crystal; space group; case; functional; remark; result
yttrium bismuth selenide (YBiSe3); P21/m, No. 11; F replacing Se (F_Se), site 2e at 0.98 0.25 0.66; r2SCAN+rVV10 with HSE06 band edges; further charges may be stable; "donor level (0/+) above Ev 1.48 eV; donor level (0/+) below Ec 0.44 eV"
Mg2InPN4; Pmn21, No. 31; Mg vacancy defect (Vac_Mg); HSE06; -; "double acceptor level (2−/−) above Ev 1.57 eV; double acceptor level (2−/−) below Ec 1.64 eV"
CuBSe2; Pna21, No. 33; Se vacancy defect (Vac_Se), site 4a at 0.11 0.14 0.61; HSE06; further charges may be stable; "transition level (0/2+) above Ev 0.48 eV; transition level (0/2+) below Ec 2.12 eV; transition level (2−/0) above Ev 1.08 eV; transition level (2−/0) below Ec 1.53 eV"
amorphous zinc-tin-oxygen (20 at.% Zn, 20 at.% Sn and 60 at.% O); -; O self-interstitial (O_i), mean over sites; HSE06; "this method failed its lab check; a learned potential made the glass"; "donor level (0/+) above Ev 1.08 eV; donor level (0/+) below Ec 1.43 eV; acceptor level (−/0) above Ev 2.39 eV; acceptor level (−/0) below Ec 0.12 eV; double acceptor level (2−/−) above Ev 1.46 eV; double acceptor level (2−/−) below Ec 1.05 eV"
amorphous strontium-titanium-oxygen (20 at.% Sr, 20 at.% Ti and 60 at.% O); -; N replacing O (N_O), mean over sites; HSE06; "this method failed its lab check; a learned potential made the glass"; "donor level (0/+) above Ev 2.63 eV; donor level (0/+) below Ec 2.18 eV; acceptor level (−/0) above Ev 2.05 eV; acceptor level (−/0) below Ec 2.76 eV; transition level (−/+) above Ev 2.34 eV; transition level (−/+) below Ec 2.47 eV"
Rb2Zn2AsP; P-6m2, No. 187; Rb vacancy defect (Vac_Rb); r2SCAN+rVV10 with HSE06 band edges; -; "acceptor level (−/0) above Ev 0.05 eV; acceptor level (−/0) below Ec 1.13 eV"
AgPO3; P21/c, No. 14; Cl replacing O (Cl_O), site 4e at 0.12 0.49 0.67; HSE06; -; "transition level (−/+) above Ev 2.38 eV; transition level (−/+) below Ec 1.44 eV"
Zn2SnSiN4; Pmn21, No. 31; Li replacing Zn (Li_Zn); r2SCAN with HSE06 band edges; further charges may be stable; "acceptor level (−/0) above Ev 0.44 eV; acceptor level (−/0) below Ec 2.11 eV"
BaHfN2; P4/nmm; K on Ba's site; r2SCAN with HSE06 band edges; -; "acceptor level (−/0) above Ev 0.02 eV; acceptor level (−/0) below Ec 2.27 eV"
HfO2; Pca21; Sc on Hf's site next to Sr on Hf's site; r²SCAN; the host may rearrange around Sc_Hf–Sr_Hf(+1); donor level (0/+) above Ev 0.04 eV
Bi4Ge3O12; I-43d, No. 220; Ge antisite on the Bi site (Ge_Bi); DD-RSH-CAM; further charges may be stable; "transition level (−/+) above Ev 3.16 eV; transition level (−/+) below Ec 2.93 eV"
LiSi2N3; Cmc21, No. 36; Si self-interstitial (Si_i); HSE06; -; "double acceptor level (2−/−) above Ev 4.07 eV; double acceptor level (2−/−) below Ec 2.44 eV; triple acceptor level (3−/2−) above Ev 5.62 eV; triple acceptor level (3−/2−) below Ec 0.89 eV"
cadmium sulfide (CdS); P63mc, No. 186; Ag replacing Cd (Ag_Cd), site 2b at 1/3 2/3 0.83; r2SCAN+rVV10 with HSE06 band edges; further charges may be stable; "acceptor level (−/0) above Ev 0.96 eV; acceptor level (−/0) below Ec 1.21 eV"
NdBi2O4Br; P4/mmm, No. 123; Nd vacancy defect (Vac_Nd); r2SCAN with HSE06 band edges; "further charges may be stable; 4f levels left out"; "transition level (2−/2+) above Ev 0.80 eV; transition level (2−/2+) below Ec 1.34 eV; triple acceptor level (3−/2−) above Ev 0.96 eV; triple acceptor level (3−/2−) below Ec 1.18 eV"
Ba2InSbSe5; Cmc21, No. 36; H interstitial defect (H_i); r2SCAN+rVV10 with HSE06 band edges; By its imaginary polar vibration the perfect crystal would distort at 0 K, and these numbers are for the undistorted form; "transition level (−/+) above Ev 1.02 eV; transition level (−/+) below Ec 0.46 eV"
amorphous aluminum-nitrogen-oxygen (42.9 at.% Al, 14.3 at.% N and 42.9 at.% O); -; electrons trapped by the film itself, mean over sites; r²SCAN; "the same calculation in HSE06 failed its lab check in oxides; a learned potential made the glass"; "acceptor level (−/0) above Ev 4.13 eV; double acceptor level (2−/−) above Ev 3.58 eV; transition level (2−/0) above Ev 3.85 eV"
Bi2(SeO3)3; P21/c, No. 14; Pb replacing Bi (Pb_Bi), site 4e at 0.33 0.13 0.69; HSE06; -; "transition level (−/+) above Ev 1.07 eV; transition level (−/+) below Ec 3.71 eV"
α-quartz SiO2; P3221, No. 154; F-Al pair (F_O–Al_Si); r²SCAN; -; "donor level (0/+) above Ev -0.19 eV; transition level (2−/0) above Ev 5.85 eV"
amorphous germanium-oxygen (33.3 at.% Ge and 66.7 at.% O); -; Ru replacing Ge (Ru_Ge), mean over sites; HSE06; "this method failed its lab check; a learned potential made the glass"; "double donor level (+/2+) above Ev 0.84 eV; double donor level (+/2+) below Ec 4.38 eV; donor level (0/+) above Ev 2.32 eV; donor level (0/+) below Ec 2.90 eV; acceptor level (−/0) above Ev 3.99 eV; acceptor level (−/0) below Ec 1.24 eV"
rhombohedral SbI3; R-3; Te on Sb's site; HSE06; -; "donor level (0/+) above Ev 1.22 eV; donor level (0/+) below Ec 1.39 eV; acceptor level (−/0) above Ev 1.23 eV; acceptor level (−/0) below Ec 1.39 eV"
barium bismuth indium selenide (Ba2BiInSe5); Cmc21, No. 36; Ba vacancy defect (Vac_Ba), site 4a at 0 0.13 0.37; DD-RSH-CAM; further charges may be stable; "transition level (2+/4+) above Ev 0.16 eV; transition level (2+/4+) below Ec 1.87 eV; transition level (2−/2+) above Ev 0.74 eV; transition level (2−/2+) below Ec 1.29 eV"
Hf2ON2; P1, No. 1; Fe replacing Hf (Fe_Hf), site 1a at 0.53 0.76 0.72; HSE06; -; "acceptor level (−/0) above Ev 0.48 eV; acceptor level (−/0) below Ec 2.68 eV; double acceptor level (2−/−) above Ev 1.89 eV; double acceptor level (2−/−) below Ec 1.28 eV"
Mg2GeO4; Pnma; N on O's site, site 4c at 0.41 0.25 0.29; HSE06; -; "donor level (0/+) above Ev 0.88 eV; donor level (0/+) below Ec 4.59 eV; acceptor level (−/0) above Ev 2.64 eV; acceptor level (−/0) below Ec 2.83 eV"
PrErH2Cl4; P-6m2, No. 187; Zr replacing Pr (Zr_Pr); HSE06; 4f levels left out; "donor level (0/+) above Ev 3.58 eV; donor level (0/+) below Ec 1.42 eV"